According to PBE, the copper chromium selenide Cu2CrSe4 in No. 121 has a net moment of 0.00 μB/formula unit. According to rev-vdW-DF2, the lutetium telluride LuTe3 in No. 63 has a net moment of 0.00 μB/formula unit. At the r2SCAN level, intermetallic ThCo4Sn in No. 216 (remark: the magnetic order is undecided) shows a net moment of 5.96 μB/formula unit. At the r²SCAN+rVV10 level, Fe2VO5 in C2/m shows a net moment of 0.41 μB/formula unit. According to r2SCAN, B2S3 in C2 has a net moment of 0.00 μB/formula unit. According to r2SCAN, intermetallic CaHoCd4 in No. 191 (remark: 4f moments left out) has a net moment of 0.00 μB/formula unit. According to r2SCAN, the strontium hafnium nitride SrHf3N4 in No. 194 has a net moment of 0.00 μB/formula unit. At the r2SCAN level, the potassium cobalt oxide K2CoO3 in No. 12 shows a net moment of 0.00 μB/formula unit. According to r2SCAN, Y2Ti2Si2O11 in P21/c has a net moment of 0.00 μB/formula unit. According to r2SCAN, the strontium rhodium nitride Sr3RhN3 in No. 176 (remark: the magnetic order is undecided) has a net moment of 0.86 μB/formula unit. According to r2SCAN, Hf2Zr4Pb2SnC4 in R3m has a net moment of 0.00 μB/formula unit. At the HSE06 level, the sodium gold phosphide Na2AuP in No. 63 shows a net moment of 0.00 μB/formula unit. At the r2SCAN level, the radium samarium oxide Ra3Sm4O9 in No. 174 (remark: 4f moments left out) shows a net moment of 0.00 μB/formula unit. According to r²SCAN+D4, AgC4N3 in No. 46 has a net moment of 0.00 μB/formula unit. At the LDA level, the yttrium titanium oxide Y3TiO in No. 221 shows a net moment of 0.00 μB/formula unit. According to r²SCAN+rVV10, Hf4CO in No. 14 has a net moment of 0.00 μB/formula unit.